According to PET-OMat-S (machine-learned potential), Pb2Hg6Se4Te3S [Fmm2, No. 42] has a volume of the conventional unit cell of 2232 Å³ and a number of formula units Z of 4.
At the DFT-r2SCAN level, BaAuGa [P-6m2, No. 187] shows a volume of the conventional unit cell of 84.90 Å³ and a number of formula units Z of 1.
According to r2SCAN+rVV10, SnC2N2Se2 [P-1, No. 2] has a volume of the conventional unit cell of 294.0 Å³ and a number of formula units Z of 2.
According to DFT-PBEsol, PbCdSTe [P3m1, No. 156] has a volume of the conventional unit cell (Z = 1) of 131.7 Å³ and a volume per atom of 32.93 Å³.
According to DFT-r2SCAN, RaSiO3 [P-1, No. 2] has a volume of the conventional unit cell of 518.7 Å³ and a number of atoms in the cell of 30.
According to HSE12s, LaLi3Al2 [P6/mmm] has a volume of the conventional unit cell (Z = 1) of 127.3 Å³.
At the SevenNet-0 (machine-learned potential) level, MgLa3S [Pmmm, No. 47] (remark: doubtful: it relaxed to a cell whose proportions differ from the given one's by over 8%) shows a volume of the conventional unit cell (Z = 1) of 153.7 Å³.
At the DFT-r2SCAN level, MgSi16O32 [P2/m, No. 10] shows a volume of the conventional unit cell (49 atoms) of 827.1 Å³.
According to MACE-MPA-0+D3(BJ) (machine-learned potential), AlSBr [Pmn21] has a volume of the conventional unit cell (6 atoms) of 161.7 Å³.
According to DFT-r2SCAN, Y2Fe6Ge3 [P-62m] has a volume of the conventional unit cell of 177.8 Å³ and a number of formula units Z of 1.
According to DFT-r2SCAN, Ba2Cu2ZrS5 [C2/m] has a volume of the conventional unit cell (20 atoms) of 446.4 Å³.
According to DFT (LDA), In4S3Se3 [P2/m, No. 10] has a volume of the conventional unit cell of 233.5 Å³, a number of formula units Z of 1 and a volume per atom of 23.35 Å³.
According to r2SCAN+rVV10, BF3 (boron(III) fluoride) [P21/c, No. 14] has a volume of the conventional unit cell of 398.7 Å³ and a number of atoms in the cell of 32.
According to DFT-r2SCAN, As8O11 [P1, No. 1] has a volume of the conventional unit cell of 331.2 Å³ and a number of formula units Z of 1.
According to AFQMC, zinc-blende gallium monophosphide [F-43m, No. 216] has a volume of the conventional unit cell (Z = 4) of 160.8 Å³ and a volume per atom of 20.10 Å³.
According to DFT-r2SCAN, GaPO4·H2O [C2/c, No. 15] has a volume of the conventional unit cell of 334.1 Å³ and a number of formula units Z of 4.